1. rhombohedral K2AgPu3O12 (R-3m): r2SCAN+U electrons per atom (filled shells, Pu 5f) 4.8, band centre from the valence band top (filled shells, Pu 5f) -2.03 eV, electrons per atom (filled shells, O 2p) 4.4, band centre from the valence band top (filled shells, O 2p) -2.40 eV
2. tetragonal Ba13Sn8Si6As22 (I-42m): r2SCAN+rVV10 electrons per atom (filled shells, As 4s) 1.7, band centre from the valence band top (filled shells, As 4s) -10.21 eV, electrons per atom (filled shells, As 4p) 4.1, band centre from the valence band top (filled shells, As 4p) -2.27 eV
3. C18H16Cl4N2O2 (P-1): r2SCAN+rVV10 electrons per atom (filled shells, N 2p) 3.3, band centre from the valence band top (filled shells, N 2p) -4.59 eV, electrons per atom (filled shells, Cl 3p) 5.1, band centre from the valence band top (filled shells, Cl 3p) -3.52 eV
4. monoclinic C8H6Br2CuN2 (C2/m): r2SCAN+rVV10 electrons per atom (filled shells, Cu 3d) 9.4, band centre from the valence band top (filled shells, Cu 3d) -2.28 eV, electrons per atom (filled shells, C 2p) 2.7, band centre from the valence band top (filled shells, C 2p) -5.30 eV, electrons per atom (filled shells, N 2p) 3.5, band centre from the valence band top (filled shells, N 2p) -5.64 eV
5. trigonal Nb3Fe7CoAl (P3m1): r²SCAN electrons per atom (filled shells, Nb 4d) 4.4, band centre from the Fermi level (filled shells, Nb 4d) -2.48 eV, electrons per atom (filled shells, Fe 3d) 6.7, band centre from the Fermi level (filled shells, Fe 3d) -2.70 eV, electrons per atom (filled shells, Co 3d) 7.8, band centre from the Fermi level (filled shells, Co 3d) -2.81 eV
6. triclinic RaY2Si2O7F2 (P-1): r²SCAN electrons per atom (filled shells, Y 4d) 1.1, band centre from the valence band top (filled shells, Y 4d) -3.09 eV, electrons per atom (filled shells, Si 3p) 0.9, band centre from the valence band top (filled shells, Si 3p) -3.97 eV, electrons per atom (filled shells, O 2p) 5.1, band centre from the valence band top (filled shells, O 2p) -2.34 eV
7. Mn2VBr6 (C2/m): r2SCAN+U+rVV10 electrons per atom (filled shells, Mn 3d) 5.2, band centre from the valence band top (filled shells, Mn 3d) -4.04 eV, electrons per atom (filled shells, V 3d) 3.7, band centre from the valence band top (filled shells, V 3d) -0.83 eV, electrons per atom (filled shells, Br 4p) 5.5, band centre from the valence band top (filled shells, Br 4p) -3.12 eV
8. tetragonal Pu2Ti2O5Se2 (I4/mmm): r²SCAN electrons per atom (filled shells, O 2p) 4.8, band centre from the Fermi level (filled shells, O 2p) -5.28 eV, electrons per atom (filled shells, Se 4p) 4.4, band centre from the Fermi level (filled shells, Se 4p) -2.73 eV
9. tetragonal Sr2CuTe2F2 (P-4m2): r²SCAN electrons per atom (filled shells, Cu 3d) 9.7, band centre from the Fermi level (filled shells, Cu 3d) -2.34 eV, electrons per atom (filled shells, Te 5s) 1.8, band centre from the Fermi level (filled shells, Te 5s) -10.60 eV, electrons per atom (filled shells, Te 5p) 5.0, band centre from the Fermi level (filled shells, Te 5p) -2.01 eV
10. tetragonal Ti4Pd (I4/mmm): r²SCAN electrons per atom (filled shells, Ti 3d) 2.9, band centre from the Fermi level (filled shells, Ti 3d) -1.19 eV, electrons per atom (filled shells, Pd 4d) 9.2, band centre from the Fermi level (filled shells, Pd 4d) -4.01 eV
11. FrGeF5 (Imma): r²SCAN electrons per atom (filled shells, Ge 4s) 0.5, band centre from the valence band top (filled shells, Ge 4s) -6.74 eV, electrons per atom (filled shells, Ge 4p) 0.7, band centre from the valence band top (filled shells, Ge 4p) -3.70 eV, electrons per atom (filled shells, F 2p) 5.6, band centre from the valence band top (filled shells, F 2p) -1.68 eV
12. anti-K2NiF4-type Ba4Bi2O: r2SCAN+rVV10 electrons per atom (filled shells, O 2p) 5.3, band centre from the valence band top (filled shells, O 2p) -2.83 eV
13. Li2SnP6O18 (P1): r²SCAN electrons per atom (filled shells, Sn 5s) 0.6, band centre from the valence band top (filled shells, Sn 5s) -8.69 eV, electrons per atom (filled shells, Sn 5p) 0.9, band centre from the valence band top (filled shells, Sn 5p) -6.02 eV, electrons per atom (filled shells, P 3p) 1.2, band centre from the valence band top (filled shells, P 3p) -5.75 eV
14. Zn2TeSe (P-4m2): r2SCAN+rVV10 electrons per atom (filled shells, Se 4p) 5.2, band centre from the valence band top (filled shells, Se 4p) -2.89 eV
15. hexagonal BaPtSb (P6_3/mmc): r2SCAN+rVV10 electrons per atom (filled shells, Sb 5p) 4.1, band centre from the Fermi level (filled shells, Sb 5p) -2.53 eV
16. monoclinic RbKCdBr4 (P2_1/m): r2SCAN+rVV10 electrons per atom (filled shells, Br 4p) 5.7, band centre from the valence band top (filled shells, Br 4p) -1.13 eV
17. monoclinic SrPd2Sn3 (C2/m): r²SCAN electrons per atom (filled shells, Pd 4d) 9.4, band centre from the Fermi level (filled shells, Pd 4d) -3.34 eV, electrons per atom (filled shells, Sn 5s) 1.5, band centre from the Fermi level (filled shells, Sn 5s) -7.41 eV, electrons per atom (filled shells, Sn 5p) 2.8, band centre from the Fermi level (filled shells, Sn 5p) -3.16 eV
18. Sc4Mg5Pd2 (P2/m): r²SCAN electrons per atom (filled shells, Sc 3d) 2.0, band centre from the Fermi level (filled shells, Sc 3d) -1.50 eV, electrons per atom (filled shells, Pd 4d) 9.3, band centre from the Fermi level (filled shells, Pd 4d) -3.88 eV
19. Pb2OsO6 (P21/c): r²SCAN electrons per atom (filled shells, Pb 6s) 1.7, band centre from the Fermi level (filled shells, Pb 6s) -6.16 eV, electrons per atom (filled shells, Pb 6p) 0.8, band centre from the Fermi level (filled shells, Pb 6p) -4.30 eV, electrons per atom (filled shells, Os 5d) 4.8, band centre from the Fermi level (filled shells, Os 5d) -6.17 eV
20. monoclinic CsTm(SeO3)Cl2 (P2_1/c): r²SCAN electrons per atom (filled shells, Cs 5p) 6.0, band centre from the valence band top (filled shells, Cs 5p) -5.78 eV, electrons per atom (filled shells, Tm 5d) 1.2, band centre from the valence band top (filled shells, Tm 5d) -2.35 eV, electrons per atom (filled shells, Se 4p) 2.1, band centre from the valence band top (filled shells, Se 4p) -4.52 eV
21. triclinic C22H18Cl2N2Pd (P-1): r2SCAN+rVV10 electrons per atom (filled shells, C 2p) 2.9, band centre from the valence band top (filled shells, C 2p) -4.82 eV, electrons per atom (filled shells, Cl 3p) 5.5, band centre from the valence band top (filled shells, Cl 3p) -1.66 eV
22. monoclinic U2Mo3Si4 (P2_1/c): r²SCAN electrons per atom (filled shells, U 6d) 3.1, band centre from the Fermi level (filled shells, U 6d) -3.32 eV, electrons per atom (filled shells, U 5f) 2.9, band centre from the Fermi level (filled shells, U 5f) -0.78 eV, electrons per atom (filled shells, Mo 4d) 5.3, band centre from the Fermi level (filled shells, Mo 4d) -2.51 eV
23. Y4CuAu3 (Pmm2): r²SCAN electrons per atom (filled shells, Y 4d) 2.1, band centre from the Fermi level (filled shells, Y 4d) -2.23 eV, electrons per atom (filled shells, Cu 3d) 9.7, band centre from the Fermi level (filled shells, Cu 3d) -3.17 eV, electrons per atom (filled shells, Au 5d) 9.5, band centre from the Fermi level (filled shells, Au 5d) -5.27 eV
24. orthorhombic BaPbSi2O6 (Cmcm): r²SCAN electrons per atom (filled shells, Ba 5p) 5.9, band centre from the valence band top (filled shells, Ba 5p) -10.31 eV, electrons per atom (filled shells, Pb 6s) 1.7, band centre from the valence band top (filled shells, Pb 6s) -5.05 eV, electrons per atom (filled shells, Pb 6p) 1.0, band centre from the valence band top (filled shells, Pb 6p) -2.48 eV